Simulation summary

* Cu₆InGe in Pmm2, orthorhombic: r2SCAN unscreened free-carrier plasma energy ħω_p 7.25 eV, lowest unscreened intraband plasma energy over electric-field directions 6.79 eV, lowest plasmon energy 14.14 eV, −Re(ε)/Im(ε) at a wavelength of 633 nm 0.70, solar absorptance of an opaque sample 27 %, luminous transmittance T_lum for a 10 nm thin film 32 %
* manganese diphosphide in Pnnm, orthorhombic: r2SCAN maximum local spin magnetic moment μ_spin within a sphere 1.68 μB, energy by which the best altermagnetic configuration is favored over the best non-altermagnetic one -44 meV per magnetic atom
* YZrPt2 in P21/m: r2SCAN elastic stiffness constant C46 -2.8 GPa
* Ca4BiSbO in I4mm, at 300 K: r2SCAN+rVV10 phonon thermal conductivity 2.1 W/mK, lattice thermal conductivity without isotope scattering 2.1 W/mK, lattice contribution to the thermal conductivity with 100 nm grains 1.4 W/mK, lattice thermal diffusivity α_L 1.4 mm²/s, isochoric volumetric heat capacity 1.51 MJ/(m³ K), heat-capacity-weighted anharmonic phonon linewidth as a percentage of frequency 7.2
* Rb₃K(O₂)₄ in I4̄2m, tetragonal: r2SCAN net magnetization 0.0 μB/atom
* Zn₂SnGeN₄ in I4̄, tetragonal: r2SCAN maximum longitudinal piezoelectric stress coefficient 0.55 C/m2, maximum longitudinal piezoelectric coefficient d_33* 2.3 pC/N, largest piezoelectric shear constant d 4.1 pC/N, hydrostatic d coefficient magnitude 0.0 pC/N, maximum longitudinal piezoelectric voltage coefficient 22.7 mV m/N, (k_t²)_max 0.9 %
* SrCu₂(TeO₃)₂Cl₂ in P2₁, monoclinic: r2SCAN+U ΔE_hull 0.0 meV atom⁻¹, mass density 4.87 g/cm3, SOC-corrected formation energy -1.473 eV atom⁻¹
* Ti4InGe7 in I-4m2: r2SCAN Ti 3d orbital occupancy per atom 3.0, E_F-referenced center of mass of the occupied Ti 3d partial DOS -1.94 eV, In 5s orbital occupancy per atom 1.0, E_F-referenced center of mass of the occupied In 5s partial DOS -6.45 eV, In 5p orbital occupancy per atom 2.1, E_F-referenced center of mass of the occupied In 5p partial DOS -4.87 eV
* SrAgAs in P63/mmc: r2SCAN elastic compliance sum S11 + S12 at 0 K 6.31 1/TPa, elastic compliance constant s13 at T = 0 K -2.16 1/TPa, elastic compliance constant s33 at T = 0 K 15.6 1/TPa
* Y₃Ag₂Au in P4/mmm, tetragonal, (100) surface plane, outermost layer 3 Y, subsurface Ag₂Au: r2SCAN WF 3.3 eV
* Li6Zr6HCl18 in P1, neutral Cl vacancy, site 1a at 0.03 0.75 0.88, Cl-rich: r2SCAN energy of formation 3.5 eV
* InGeTe₃ in R3̄, rhombohedral: r2SCAN+rVV10 root-mean-square displacement of In along one axis at 298 K 0.138 Å, root-mean-square displacement of Ge along one axis at 298 K 0.119 Å, root-mean-square displacement of Te along one axis at 298 K 0.123 Å
* niobium gallium carbide in R3m, rhombohedral: r2SCAN optical dielectric constant (real part, 633 nm) 6.3, imaginary part of the dielectric function at 633 nm 20
* discandium trisulfide in P3̄m1, trigonal: rev-vdW-DF2 average volume per atom 21 Å³/atom
* AuIn2 in P63/mmc: r2SCAN formation enthalpy -0.2 eV atom⁻¹; vs experiment: AuIn2 (Fm-3m): formation enthalpy = -18 kcal/mol (298.15 K)
* In4Se3 in Pnnm, holes: r2SCAN + spin-orbit coupling (remark: The undoped crystal's own electrons and holes change the coefficient by 10 μV/K or more up to 10¹⁸ per cm³ at 600 K and up to 10¹⁹ at 900 K, and the second set's often at heavier doping and lower temperature too. Those values, of which some even have their sign reversed, hang on the gap, and on giving electrons and holes the same relaxation time. r2SCAN usually makes a gap too narrow. HSE06 gives these bands a gap of 0.59 eV) maximum PF/τ at 300 K 3.4 ×10¹⁰ W/(m K² s), maximum PF/τ at 600 K 6.7 ×10¹⁰ W/(m K² s), maximum PF/τ at 900 K 10 ×10¹⁰ W/(m K² s)
* Y₆Cu₈P₈O₃ in C222, orthorhombic: r2SCAN O 2p orbital occupancy per atom 4.9, E_F-referenced center of mass of the occupied O 2p partial DOS -4.68 eV
* GeAs₂Te₄ in R3̄m, rhombohedral: r2SCAN computed VBM–CBM gap 0.3 eV
* cubic HfN (100) on top of fcc Rh (111): r2SCAN+rVV10 interfacial work of separation 3.92 J/m2, shortest interatomic distance across the interface 2.60 Å, work function difference (HfN minus Rh) -2.99 eV
* Ca2CdAs2 in Cmc21: HSE06 + spin-orbit coupling electrical conductivity per relaxation time σ/τ of the undoped material at 900 K 0.00025 ×10¹⁸ per Ω m s
* AuZn₅ in P6̄2m, hexagonal, -0.5% (0001) biaxial strain: r2SCAN unit-cell parameter a 4.763 Å, c-axis lattice parameter 4.405 Å, mass density 10.05 g/cm3, mean NN distance 2.709 Å, minimum first-shell distance around Zn 2.704 Å, maximum first-shell bond length around zinc 2.818 Å
* LaNb₂Ga₄ in I4/mmm, tetragonal: r2SCAN computed VBM–CBM gap 0.0 eV
* HfZn₃ in I4/mmm, tetragonal: PBEsol average volume per atom 15 Å³/atom
* CsK₂TlBr₄ in P2/m, monoclinic: r2SCAN+rVV10 shifted to the HSE06 gap direct absorption edge (α = 1 μm⁻¹) 4.76 eV, computed optical absorption onset relative to E_g 0.16 eV, direct absorption edge (α = 10 μm⁻¹) 5.17 eV, absorption coefficient at 589 nm from direct transitions 0.00 per μm, limiting efficiency of a 0.5-micrometre-thick solar cell based on the direct absorption spectrum 0.0 %
* cobalt(IV) oxide in I4/m, tetragonal: HSE06 computed direct gap E_g^dir 1.93 eV
* Ba₂SnTe₃ in C2/c, monoclinic: r2SCAN+rVV10 electron density-of-states effective mass 1.5 m0, conduction-band effective DOS at 300 K 4.8e+19 per cm³, energy separation between the two lowest conduction bands 0.08 eV, valence-band hole effective mass 1.7 m0, density of states effective mass of holes 4.0 m0, effective valence band density of states (300 K) 2e+20 per cm³
* TiGeO₄ in Cmmm, orthorhombic, point defect Ga_Ge, substituted fraction x = 1/4: BLYP computed largest eigenvalue gap in the neighborhood of the Fermi level 1.483 eV, computed energy gap between occupied and unoccupied states 0.000 eV
* GaAlO₃ in Pna2₁, orthorhombic, point defect Mg_Al, crystallographic site 4a located at 0.19, 0.16, 0.41: r2SCAN with HSE06 band edges (remark: further charges may be stable) number of unpaired electrons per defect of charge 0 1, number of unpaired electrons per defect of charge -1 0.00
* TlClO4 in Pnma, electrons: r2SCAN + spin-orbit coupling highest power factor normalised by the relaxation time at 300 K with a Seebeck coefficient of magnitude no less than 100 microvolts per K 12 ×10¹⁰ W/(m K² s)
* wurtzite AlP in P63mc: r2SCAN mean vibrational wavenumber of the Al sublattice 310 cm^-1, mean vibrational wavenumber of the P sublattice 305 cm^-1
* CdZn₄O₅ in I4̄m2, tetragonal, point defect Al_Zn, 4e position (0, 0, 0.39), grown under conditions most conducive to this defect: r2SCAN with HSE06 band edges (remark: further charges may be stable) defect formation energy with E_F halfway between the VBM and CBM -1.05 eV
* Ti2Ga in Cmcm: r2SCAN elastic stiffness constant C11 156 GPa, elastic stiffness constant C12 83.7 GPa, elastic stiffness constant C13 95.5 GPa, elastic stiffness constant C22 211 GPa, elastic stiffness constant C23 47.8 GPa, elastic stiffness constant C33 206 GPa